Calculated properties

GGA-PBEsol gives Cu<sub>2</sub>Ca<sub>3</sub>O<sub>5</sub> (Immm) a volume of the conventional unit cell of 238.3 Å³ and a number of atoms in the cell of 20.
r2SCAN+rVV10 predicts that MgPbSSe (R3m) has a volume of the conventional unit cell (hexagonal axes) of 325.7 Å³, a number of formula units Z of 3 and a volume per atom of 27.14 Å³.
BEEF-vdW predicts that CaH<sub>2</sub>CdO<sub>2</sub>Cl<sub>2</sub> (P3m1) has a volume of the conventional unit cell of 135.1 Å³ and a number of atoms in the cell of 8.
GGA-PBEsol predicts that CuHf<sub>4</sub>GeC<sub>2</sub> (P-6m2) has a volume of the conventional unit cell of 122.3 Å³, a number of formula units Z of 1 and a volume per atom of 15.29 Å³.
SevenNet-l3i5 (machine-learned potential) predicts that ordered LaSi<sub>0.25</sub>Ge<sub>0.75</sub> (Cm) has a volume of the conventional unit cell (16 atoms) of 429.8 Å³.
r2SCAN+rVV10 gives TaSiC2 (P3m1) a volume of the conventional unit cell of 130.3 Å³ and a number of atoms in the cell of 12.
PET-OMAD-S (machine-learned potential) gives Sc<sub>3</sub>GaN<sub>4</sub> (P-43m) a volume of the conventional unit cell of 107.7 Å³ and a number of formula units Z of 1.
LDA+U predicts that HfZr3O8 (P-4m2) has a volume of the conventional unit cell of 129.3 Å³ and a number of formula units Z of 1.
r²SCAN predicts that Zn<sub>2</sub>PtBa (Cmcm) has a volume of the conventional unit cell (Z = 4) of 374.1 Å³ and a volume per atom of 23.38 Å³.
MACE-MPA-0 (machine-learned potential) gives GeBiInTe<sub>4</sub> (I-4m2) a volume of the conventional unit cell (14 atoms) of 462.3 Å³ and a volume per atom of 33.02 Å³.
LDA gives Sn<sub>17</sub>CoSe<sub>35</sub>F (Cm) a volume of the conventional unit cell (108 atoms) of 2590 Å³ and a volume per atom of 23.98 Å³.
LAK gives TaTi<sub>4</sub>SiGe<sub>6</sub> (P2) a volume of the conventional unit cell of 195.9 Å³ and a number of atoms in the cell of 12.
r²SCAN predicts that Ag2CdSnSeSTe2 (Cm) has a volume of the conventional unit cell (16 atoms) of 478.3 Å³.
GGA-PBEsol gives Ca<sub>2</sub>TeF<sub>2</sub> (P-3m1) a volume of the conventional unit cell of 101.6 Å³ and a number of atoms in the cell of 5.
r²SCAN predicts that InFe<sub>3</sub>O<sub>6</sub> (Pc) has a volume of the conventional unit cell (Z = 2) of 213.2 Å³.
mBEEF gives InZnRh<sub>2</sub> (P4/mmm) a volume of the conventional unit cell (Z = 1) of 59.10 Å³.
LDA gives TaNbW2S4Se4 (P-6m2) a volume of the conventional unit cell (12 atoms) of 226.3 Å³ and a volume per atom of 18.86 Å³.
PBEsol+D3(BJ) gives F (C2/m) a volume of the conventional unit cell (4 atoms) of 56.84 Å³ and a volume per atom of 14.21 Å³.
r²SCAN gives GaRh<sub>2</sub>Zr<sub>2</sub> (Immm) a volume of the conventional unit cell of 177.2 Å³, a number of atoms in the cell of 10 and a volume per atom of 17.72 Å³.
r2SCAN+U+rVV10 predicts that NaAg2CuCl5 (Cmc21) has a volume of the conventional unit cell (Z = 4) of 839.5 Å³.
r²SCAN gives Ir<sub>2</sub>TiZrCa (I-4m2) a volume of the conventional unit cell of 209.4 Å³, a number of atoms in the cell of 10 and a volume per atom of 20.94 Å³.
r²SCAN predicts that Ti<sub>8</sub>Rb<sub>3</sub>N<sub>12</sub> (P2/m) has a volume of the conventional unit cell of 294.4 Å³ and a number of atoms in the cell of 23.
r2SCAN+rVV10 predicts that KCs<sub>5</sub>As<sub>2</sub> (P4/mmm) has a volume of the conventional unit cell of 323.6 Å³ and a number of formula units Z of 1.
r2SCAN-L predicts that AlCr (Pm-3m) has a volume of the conventional unit cell of 28.26 Å³ and a number of atoms in the cell of 2.
MACE-MPA-0 (machine-learned potential) predicts that Ga2PN (P-4m2) has a volume of the conventional unit cell of 64.38 Å³ and a number of atoms in the cell of 4.
GGA-PBEsol predicts that Pd<sub>3</sub>Co<sub>2</sub>Fe<sub>2</sub> (R3m) has a volume of the conventional unit cell (hexagonal axes) of 267.7 Å³ and a number of formula units Z of 3.
GGA-PBEsol predicts that ZnHgTi2O6 (R3) has a volume of the conventional unit cell (hexagonal axes) of 333.1 Å³ and a number of atoms in the cell of 30.
r²SCAN gives NiAuSb4 (P21/c) a volume of the conventional unit cell (12 atoms) of 273.4 Å³.
vdW-DF gives SnRb<sub>2</sub>ClBr<sub>5</sub> (I4mm) a volume of the conventional unit cell (18 atoms) of 665.3 Å³ and a volume per atom of 36.96 Å³.
SevenNet-l3i5 (machine-learned potential) gives Pr<sub>2</sub>S<sub>2</sub>Te (I4/mmm) a volume of the conventional unit cell (Z = 2) of 290.4 Å³ and a volume per atom of 29.04 Å³.
PBE+D3(BJ) gives In<sub>2</sub>BAs<sub>3</sub> (P3m1) a volume of the conventional unit cell of 141.6 Å³ and a number of formula units Z of 1.
GGA-PBE gives AlSc<sub>5</sub>N<sub>6</sub> (C2/m) a volume of the conventional unit cell (Z = 2) of 265.1 Å³.